| compound | space group | method | quasi-particle gap from single-shot GW [eV] |
|---|---|---|---|
| Al$_5$Ga$_2$N$_6$O$_2$Rb | #36 | G0W0@r2SCAN | 4.76 |